ZrSnSe4 [Imma, No. 74]
functional: MACE-MPA-0 (machine-learned potential)
unit cell volume: 677.1 Å³
number of atoms in the cell: 24
volume per atom: 28.21 Å³

KPbTa2O6 [Fm-3m, No. 225]
functional: MACE-MPA-0 (machine-learned potential)
unit-cell volume: 536.8 Å³
number of atoms in the cell: 40

Pd3Ag2Au3 [Immm, No. 71]
functional: DFT-r2SCAN
cell volume: 262.2 Å³
number of formula units Z: 2
volume per atom: 16.39 Å³

La2Pd4Zn3Al [P-4m2, No. 115]
functional: DFT-r2SCAN
conventional cell volume: 193.7 Å³
number of atoms in the cell: 10

SrScPd2 [P4/mmm]
functional: DFT-r2SCAN
unit cell volume (Z = 1): 85.44 Å³

cupric oxide (CuO) [P4_2/mmc, No. 131]
functional: DFT-PBEsol
volume of the unit cell: 42.84 Å³
number of formula units Z: 2

B2 AgCd
functional: DFT (LDA)
conventional cell volume: 34.57 Å³
number of formula units Z: 1

Pb2MnReO6 [C2/m]
functional: DFT-r2SCAN
cell volume: 777.0 Å³
number of formula units Z: 6

ZnAs2 [Pna21]
functional: DFT-PBEsol
cell volume V (Z = 4): 276.0 Å³

KTlSe2 [I-42d, No. 122]
functional: DFT-r2SCAN
cell volume V: 545.6 Å³
number of atoms in the cell: 16
volume per atom: 34.10 Å³

Nb3WMo2 [Cmmm, No. 65]
functional: DFT-r2SCAN
unit cell volume: 200.6 Å³
number of formula units Z: 2
volume per atom: 16.72 Å³

Cs2CdPbO4 [P2/m, No. 10]
functional: MACE-MPA-0 (machine-learned potential)
unit cell volume: 149.8 Å³
number of atoms in the cell: 8

NiPdGe2 [Pmn2_1, No. 31]
functional: DFT-PBEsol
volume of the unit cell (8 atoms): 116.4 Å³

ZrGa2 [Cmmm, No. 65]
functional: DFT-r2SCAN
cell volume (12 atoms): 212.4 Å³
volume per atom: 17.70 Å³

LaPdTe [P-6m2]
functional: PET-OMat-S (machine-learned potential)
conventional cell volume (3 atoms): 76.94 Å³

Cu2HgSnS2Se2 [C2, No. 5]
functional: GAM
volume of the conventional unit cell (Z = 2): 402.2 Å³